ScF3 (Fm-3m)
functional: PET-OMAD-S (machine-learned potential)
volume of the conventional unit cell (Z = 4): 146.0 Å³
volume per atom: 9.123 Å³

As2NiSrTi (F222, no. 22)
functional: PBEsol
unit cell volume (60 atoms): 1183 Å³

Mo2Pt9Zn (P4/mmm, no. 123)
functional: r²SCAN
cell volume V (Z = 1): 181.9 Å³

O6PtTa2 (P4_2/mnm, no. 136)
functional: PBEsol
conventional cell volume: 214.1 Å³
number of atoms in the cell: 18

half-Heusler InLiSn
functional: PBE
unit cell volume: 311.5 Å³
number of formula units Z: 4

AsRu4Si (P2_1/m, no. 11)
functional: PBE
unit cell volume (Z = 2): 164.6 Å³
volume per atom: 13.72 Å³

FeGa2HfMn (I-4m2, no. 119)
functional: PBEsol
cell volume V (Z = 2): 147.2 Å³

CoGePdSi (P4mm, no. 99)
functional: PBEsol
unit-cell volume (4 atoms): 52.95 Å³

rutile CrO2 (P4_2/mnm, no. 136)
functional: r²SCAN
remark: not the ground state
unit cell volume: 56.90 Å³
number of formula units Z: 2

TlCu3O2 (P2)
functional: PBEsol+U
unit cell volume: 186.7 Å³
number of atoms in the cell: 12
volume per atom: 15.56 Å³

CrK3Mo2O6 (C2/m, no. 12)
functional: HSE06
remark: not the ground state; doubtful: the cell isn't fully relaxed
unit cell volume: 303.4 Å³
number of atoms in the cell: 24

Li4P2O8·4H2O (P21/c)
functional: r²SCAN
volume of the conventional unit cell (52 atoms): 485.2 Å³

NaNbO3 (Pm-3m)
functional: MACE-MPA-0 (machine-learned potential)
unit cell volume: 64.41 Å³
number of formula units Z: 1

Al2SeTe (R3m, no. 160)
functional: PBE+D3(BJ)
unit cell volume (hexagonal axes): 329.2 Å³
number of formula units Z: 3

AsO7PSi (P2_1, no. 4)
functional: PBEsol
unit cell volume: 202.7 Å³
number of formula units Z: 2

S8Sn2TaTi (P2/m, no. 10)
functional: r²SCAN+D3(BJ)
unit-cell volume: 258.7 Å³
number of formula units Z: 1

BiLiO3 (R-3c, no. 167)
functional: PBEsol
unit cell volume (hexagonal axes, Z = 6): 360.7 Å³
volume per atom: 12.02 Å³

Ni2PtTi (Cmcm, no. 63)
functional: PBEsol
volume of the conventional unit cell (Z = 4): 199.9 Å³

Hf2O7Sr3 (Pbcn, no. 60)
functional: r²SCAN+rVV10
conventional cell volume: 693.6 Å³
number of atoms in the cell: 48
volume per atom: 14.45 Å³

Al2CoNi (P4/mmm, no. 123)
functional: SevenNet-l3i5 (machine-learned potential)
unit cell volume: 47.52 Å³
number of formula units Z: 1

PbRh2SiY2 (Imma, no. 74)
functional: r²SCAN+SOC
unit cell volume: 505.1 Å³
number of formula units Z: 4

NbO4Sm (C2/c, no. 15)
functional: r²SCAN+D3
cell volume V: 307.4 Å³
number of atoms in the cell: 24

PbSi3Sn6 (R3m, no. 160)
functional: GFN1-xTB (tight binding)
conventional cell volume (hexagonal axes): 927.7 Å³
number of atoms in the cell: 30
volume per atom: 30.92 Å³

K2LaO6Re (Fm-3m, no. 225)
functional: r²SCAN
unit cell volume (40 atoms): 619.2 Å³